Q: What does DFT (r2SCAN) give for Lu2MoO6 (space group C2/c, #15)?
A: The bandgap pressure coefficient αP is -29.2 meV/GPa, the calculated band gap volume deformation potential is 3.99 eV, the calculated dE_g^dir/d ln V is 4.04 eV and the incompressibility K is 137 GPa.

Q: What does DFT (r2SCAN) give for K2Pt(NO2)3Cl3 (space group P21/m)?
A: The bandgap pressure coefficient αP is 9.1 meV/GPa, the calculated band gap volume deformation potential is -0.17 eV, the calculated dE_g^dir/d ln V is -0.17 eV and the incompressibility K is 18.3 GPa.